Calculated properties

Crystal & Symmetry & Theory & Computed electronic band gap [eV] \\
\hline
C14H16CoN6O4S2 & P-1, no. 2 & HSE06 & 3.68 \\